Task: estimate the GGA-PBEsol result for Sn4CuCo in P4/mmm.
Answer: volume of the unit cell (Z = 1) 121.6 Å³ and volume per atom 20.27 Å³

Task: estimate the PET-OMat-S (machine-learned potential) result for WZr in Cmmm.
Answer: volume of the unit cell (4 atoms) 74.45 Å³ and volume per atom 18.61 Å³

Q: What does optB88-vdW give for Al5CuFeLa in Imm2?
A: The volume of the unit cell is 285.0 Å³, the number of formula units Z is 2 and the volume per atom is 17.81 Å³.

Task: estimate the r²SCAN result for BiLaPbO6 in P312.
Answer: volume of the unit cell 140.8 Å³ and number of atoms in the cell 9

Q: What does GGA-PBE give for OsMoTaP2 in P6_3mc?
A: The volume of the unit cell is 150.4 Å³, the number of formula units Z is 2 and the volume per atom is 15.04 Å³.

Q: What does PBE+D3(BJ) give for rock salt KBr?
A: The volume of the unit cell is 282.6 Å³, the number of formula units Z is 4 and the volume per atom is 35.33 Å³.

Q: What does PBE+D3(BJ) give for SnZrSe4 in P2/m?
A: The volume of the unit cell is 151.2 Å³ and the number of atoms in the cell is 6.

Q: What does r²SCAN give for BaIn2 in P4/nmm?
A: The volume of the unit cell (6 atoms) is 207.1 Å³.